First-principles data

ordered CoGa0.5Al0.5 in P4/mmm by PBEsol -> lowest q = 0 optical phonon frequency ν_opt (minus sign if imaginary) 195.2 cm-1, orientation-averaged linear thermal expansion coefficient αL(300 K) 10.23 10⁻⁶/K, mode-averaged Grüneisen parameter at T = 300 K 1.840, heat capacity Cp at 300 K 45.98 J/(mol K), S(298.15 K) 49.74 J/(mol K)
Ba2MgAu3Sn4 in P-4m2 by r2SCAN -> energy above the ground-state hull 28 meV/atom, cohesive energy 3.54 eV per atom, total DOS at the Fermi energy 0.35 per eV per atom, unrenormalized Sommerfeld coefficient γ0 8.3 mJ/(mol K²), mass per unit volume 8.48 g/cm3, ΔHf (incl. SOC) -0.643 eV per atom
Ir3Mg13 in R-3c by r2SCAN -> energy above the ground-state hull 17 meV/atom, cohesive energy 2.99 eV per atom, total DOS at the Fermi energy 0.52 per eV per atom, unrenormalized Sommerfeld coefficient γ0 19.5 mJ/(mol K²), mass per unit volume 4.77 g/cm3, ΔHf (incl. SOC) -0.255 eV per atom
HfMgN2 in R-3m by r2SCAN -> heat capacity at constant volume (50 K) 9.6 J/(mol K), heat capacity at constant volume (100 K) 27.6 J/(mol K), heat capacity at constant volume (200 K) 58.8 J/(mol K), heat capacity at constant volume (298 K) 75.6 J/(mol K), heat capacity at constant volume (600 K) 92.4 J/(mol K), heat capacity at constant volume (1000 K) 97.2 J/(mol K)
AlZn3K2F12 in R-3m by r2SCAN -> energy above the ground-state hull 22 meV/atom, cohesive energy 3.99 eV per atom, total DOS at the Fermi energy 0.10 per eV per atom, unrenormalized Sommerfeld coefficient γ0 4.3 mJ/(mol K²), mass per unit volume 3.39 g/cm3
AuF2 in Cmce by r2SCAN+rVV10 -> vibrational contribution to the entropy at 50 K 15.3 J/(mol K), vibrational contribution to the entropy at 100 K 37.5 J/(mol K), vibrational contribution to the entropy at 200 K 73.2 J/(mol K), vibrational contribution to the entropy at 298 K 98.7 J/(mol K), vibrational contribution to the entropy at 600 K 148.2 J/(mol K), vibrational contribution to the entropy at 1000 K 185.7 J/(mol K)
V10Si6P in P-31m by r2SCAN -> energy above the ground-state hull 0.0 meV/atom, cohesive energy 5.26 eV per atom, total DOS at the Fermi energy 0.63 per eV per atom, unrenormalized Sommerfeld coefficient γ0 25.3 mJ/(mol K²), mass per unit volume 5.38 g/cm3
AgNiSb2 in P-3m1 by r2SCAN -> energy above the ground-state hull 42 meV/atom, cohesive energy 3.26 eV per atom, total DOS at the Fermi energy 0.32 per eV per atom, unrenormalized Sommerfeld coefficient γ0 3.08 mJ/(mol K²), mass per unit volume 8.27 g/cm3, ΔHf (incl. SOC) -0.100 eV per atom
CuCaF6 in C2/m by PBEsol+DMFT -> Sommerfeld coefficient 20.736 mJ/(mol K²)
Cr5CuSe8 in F-43m by r2SCAN -> energy above the ground-state hull 17 meV/atom, cohesive energy 3.72 eV per atom, total DOS at the Fermi energy 0.25 per eV per atom, unrenormalized Sommerfeld coefficient γ0 8.3 mJ/(mol K²), mass per unit volume 5.50 g/cm3
Rh2FeTa in P4/mmm, at the lattice parameters of TaRuRh2 by PBEsol+DMFT -> Sommerfeld coefficient 36.608 mJ/(mol K²)
Ca2SiO4 in P21/c by r2SCAN -> heat capacity at constant volume (50 K) 14.0 J/(mol K), heat capacity at constant volume (100 K) 51.1 J/(mol K), heat capacity at constant volume (200 K) 100.1 J/(mol K), heat capacity at constant volume (298 K) 126.0 J/(mol K), heat capacity at constant volume (600 K) 157.5 J/(mol K), heat capacity at constant volume (1000 K) 168.0 J/(mol K); vs measured: heat capacity 128.7 J/(mol K) (β, 298.16 K)
Sc3AsTe2 in R-3m by r2SCAN+rVV10, harmonic, at constant volume -> Cv (r2SCAN, harmonic, T = 298 K) 141.0 J/(mol K)
InCu2Ti2 in P4/mbm by r2SCAN -> energy above the ground-state hull 34 meV/atom, cohesive energy 4.10 eV per atom, total DOS at the Fermi energy 0.25 per eV per atom, unrenormalized Sommerfeld coefficient γ0 2.90 mJ/(mol K²), mass per unit volume 7.19 g/cm3
SnZn4Pd3La2 in P-4m2 by r2SCAN -> energy above the ground-state hull 70 meV/atom, cohesive energy 3.57 eV per atom, total DOS at the Fermi energy 0.56 per eV per atom, unrenormalized Sommerfeld coefficient γ0 13.1 mJ/(mol K²), mass per unit volume 8.07 g/cm3, ΔHf (incl. SOC) -0.636 eV per atom
Pd5CuZn2 in Pbam by r2SCAN -> energy above the ground-state hull 32 meV/atom, cohesive energy 3.78 eV per atom, total DOS at the Fermi energy 0.40 per eV per atom, unrenormalized Sommerfeld coefficient γ0 7.52 mJ/(mol K²), mass per unit volume 10.71 g/cm3